DFT results

Formula; Space group; Theory; Drude plasma energy ħΩ_p [eV]; r.m.s. Fermi speed [×10⁵ m/s]; Product of resistivity and mean free path [×10⁻¹⁶ Ω m²]; Transport spin polarization [%]
L12 Fe3Pt; Pm-3m, No. 221; DFT (r2SCAN); 6.18; 4.54; 8.14; 42